At the r2SCAN+rVV10 level, Al₂₁.₅Nb₁₃.₂O₆₅.₃ glass (remark: a learned potential made the glass) shows a density of 3.910 g/cm3, an elastic modulus (E) of 121.110 GPa, an avg. CN of cations of 5.044, a mean nearest-neighbour bond distance of 1.890 Å and a formation energy relative to the pure elements of -3.040 eV per atom.
According to r²SCAN, Zr₄InC₃ (P6₃/mmc, No. 194) has a magnetization M of 0.00 μ_B/atom.